{"formula": "Sc3Ga5O12", "sg": "Ia-3d", "case": "Si on Ga's site, site 24d at 0.38 0 0.25", "xc": "r2SCAN with HSE06 band edges", "remark": "further charges may be stable", "zero phonon line (hole capture at charge 0) [eV]": 4.97, "relaxation energy (hole capture at charge 0) [eV]": 0.82, "mean phonon energy (hole capture at charge 0) [meV]": 67, "lower bound on the Huang Rhys factor (hole capture at charge 0)": 12.2, "classical barrier to nonradiative capture (hole capture at charge 0) [eV]": 5.30, "emission peak if radiative (hole capture at charge 0) [eV]": 4.16}